DFT results

According to DFT-r2SCAN, Ni₆AlGe [P4/mmm, No. 123] has a first-neighbor distance r(Ni–Al) of 2.49 angstrom, a minimum Ni–Ni interatomic distance of 2.49 angstrom and a first-neighbor distance r(Ni–Ge) of 2.50 angstrom.